orthorhombic FeMg14O16Zn (Pmmm, no. 47)
functional: r²SCAN+U
remark: without LO-TO splitting
top optical phonon: 627 cm⁻¹

monoclinic Fe7Sc2 (C2/m, no. 12)
functional: PET-OMat-S (machine-learned potential)
remark: without LO-TO splitting
top optical phonon: 360 cm⁻¹

tetragonal CaFSe2Y (P4/nmm, no. 129)
functional: DFT (r2SCAN)
remark: without LO-TO splitting
top optical phonon: 335 cm⁻¹

ABW-type LiZnPO4·H2O
functional: DFT (r2SCAN)
remark: without LO-TO splitting
top optical phonon: 3650 cm⁻¹

monoclinic Br8Ga2Sr (C2/m, no. 12)
functional: r²SCAN+rVV10
remark: has imaginary modes; without LO-TO splitting
top optical phonon: 294 cm⁻¹

rhombohedral Br6InSn2Tl (R3, no. 146)
functional: r²SCAN+rVV10
remark: has imaginary modes; without LO-TO splitting
top optical phonon: 180 cm⁻¹

tetragonal BInN2 (P-4m2, no. 115)
functional: DFT (PBEsol)
remark: without LO-TO splitting
top optical phonon: 880 cm⁻¹

tetragonal C2SrTi2 (I4/mmm, no. 139)
functional: MACE-MPA-0 (machine-learned potential)
remark: without LO-TO splitting
top optical phonon: 444 cm⁻¹

rhombohedral Fe6GaIr (R-3m, no. 166)
functional: PET-OMat-S (machine-learned potential)
remark: without LO-TO splitting
top optical phonon: 259 cm⁻¹

Ag7In (Fm-3m)
functional: DFT (PBEsol)
remark: without LO-TO splitting
top optical phonon: 174 cm⁻¹

tetragonal BiLiOSe (P4/nmm, no. 129)
functional: DFT (PBEsol)
remark: without LO-TO splitting
top optical phonon: 461 cm⁻¹

tetragonal FeNi3 (I4/mmm, no. 139)
functional: DFT (r2SCAN)
remark: without LO-TO splitting
top optical phonon: 288 cm⁻¹